DFT results

We ran DFT-PBEsol on orthorhombic InAlO3 (space group Pmn2_1, #31) and found that its atomic volume is 16.8 Å³ per atom.